Calculated properties

Within r2SCAN+U, Ba2NiMnO6 (space group No. 225) is found to have a cell volume V (Z = 4) of 506.8 Å³.

Ca5Se4Te (space group No. 87) was studied in r2SCAN, where its cell volume equals 550.7 Å³ and its number of formula units Z equals 2.